First-principles data

CaAuP (space group P6₃/mmc) by DFT-r2SCAN → density ρ 7.14 g/cm^3, decomposition energy (negative if stable) -86 meV per atom, atomization energy per atom 3.98 eV/atom, density of states at the Fermi energy 0.05 per eV per atom
SmIrGe2 (space group Immm) by DFT-r2SCAN → CIELAB lightness L* 71, a* value 1, CIELAB yellow-blue coordinate b* -1, metric chroma C*ab 1
BiRuSe (space group P2₁/c) by DFT-r2SCAN → electron m* (∥ b) 0.30 m_0, electron m* at 8° relative to [10−1] 0.49 m_0, electron m* at 8° relative to [101] 1.4 m_0
FeAs₄ (space group C222₁), P-for-As substitution, 8c site (0.22, 0.48, 0.7), most favorable growth conditions for this defect by r2SCAN with HSE06 band edges → formation energy E_f of the defect with charge 0 for a Fermi level at the top of the valence band 0.25 eV
Sc₂Ru₃Sn (space group P-3m1) by DFT-r2SCAN → product of resistivity and electron mean free path along the least favourable axis 12.3 ×10⁻¹⁶ Ω m²
Pb0.733Zn0.267Te (space group Fm-3m), random alloy by DFT-HSE06 (remark: The cell didn't keep the structure that is given, since its atoms moved up to 1.1 Å from their sites, so its values are those of a distorted form) → calculated Eg 1.06 eV
Cu₂Cd₀.₅Mn₀.₅GeS₄ (space group Pmn2₁), random solid solution by DFT-r2SCAN → mean magnitude of ms(Mn) inside atomic spheres 4.17 μB
Y₂MoTe₃O₁₂ (space group Pnma) by r2SCAN+rVV10 → E_exf per unit area 38.6 meV/Å^2, exfoliation energy per atom 62 meV per atom, exfoliation energy E_exf with the layer frozen at its bulk geometry 49.0 meV/Å^2
Ca2TiSn2O8 (space group C2/m) by DFT-r2SCAN → effective mass of electrons at an angle of 4° to the crystallographic c axis 0.45 m_0, electron m* (∥ b) 0.63 m_0, mn* at 4° to the bc-plane normal 2.4 m_0
Cr₄OF₁₁ (space group P1) by r2SCAN+U → 3d-projected electron count per Cr site in the occupied bands 3.8, normalized first moment of the occupied Cr 3d projected density of states about the VBM -2.76 eV, 2p-projected electron count per O site in the occupied bands 4.6, normalized first moment of the occupied O 2p projected density of states about the VBM -3.35 eV, 2p-projected electron count per F site in the occupied bands 5.6, normalized first moment of the occupied F 2p projected density of states about the VBM -4.23 eV
h-BN, antisite N on the B sublattice adjacent to a vacancy on the B sublattice by DFT-HSE06 (remark: v_B can rearrange into a lower defect) → binding energy Eb (> 0 is attractive) for EF at midgap 1.89 eV, binding energy Eb (> 0 is attractive) for neutral pair from neutral constituents 3.06 eV
MnIrO4 (space group Cmmm) by DFT-HSE06 → calculated Eg 0.00 eV
(10-13) KVTeO₆ surface (space group P-31c) by DFT-r2SCAN (remark: may be polar) → surface energy 0.48 J/m²
Fm-3m LaN(100) on Pnma YScO3(100) by r2SCAN+rVV10 → work of separation per unit area 1.04 J/m², shortest interatomic distance across the interface 2.26 angstrom, dipole-induced potential shift at the interface -0.70 eV
Cu₂VO₃(PO₄) (space group Cm) by DFT-r2SCAN → valence-band separation Ev1 − Ev2 within the VBM spin channel 0.04 eV
Y3Ir4Sn4 (space group Immm) by DFT-r2SCAN → distance between the nearest iridium and tin atoms 2.57 angstrom, distance between the nearest yttrium and tin atoms 3.16 angstrom, distance between the nearest yttrium and iridium atoms 3.22 angstrom
Be2BrCl3 (space group Cm) by r2SCAN+rVV10 → electron m* (∥ b) 0.54 m_0, effective mass of electrons at an angle of 13° to the crystallographic c axis 0.60 m_0, mn* at 13° to the bc-plane normal 0.73 m_0
NiSn₃ (space group P6₃/m) by Eliashberg theory (on r2SCAN's linear response, with PBEsol's spin-orbit correction) → Sommerfeld constant from r2SCAN with any spin-orbit coupling correction included 5.31 mJ/(mol K²), superconducting transition temperature from anisotropic Eliashberg theory in r2SCAN, including any correction for spin-orbit coupling 1.2 K, dimensionless e-ph coupling constant 0.56, isotropic Eliashberg Tc 1.1 K, clean-limit λL (r2SCAN, SOC-corrected where applicable) 44 nm, ξ0 (clean limit, r2SCAN + any SOC correction) 674 nm
stannite-type Cu₂HgSnTe₄, As-for-Hg substitution, 1/4 substitution by DFT-HSE06 → calculated gap between the highest occupied and lowest unoccupied levels 0.000 eV
MgMnSe2 (space group P-4m2), (001) surface, ending in half a plane of Mg over Se, from the bulk band edges by r2SCAN+rVV10 → E_vac − E_VBM 7.33 eV
FrAmS₂ (space group R-3m) by r2SCAN+rVV10 → density of states at the Fermi level with spin-orbit coupling 0.59 per eV per atom
LiTaOsSi (space group F-43m) by WC (remark: without LO-TO splitting) → highest-frequency Γ mode without LO–TO splitting 466 cm-1
Ti(0001) on an IrF₃(0001) substrate by r2SCAN+rVV10 → shortest interatomic distance across the interface 1.85 angstrom, dipole-induced potential shift at the interface -1.56 eV
ZnTe (space group P6422), +6.75% shear strain between [0001] and [1-100] by PET-OMAD-S (machine-learned potential) → elastic strain energy 10.69 meV per atom, shearing stress 1.976 GPa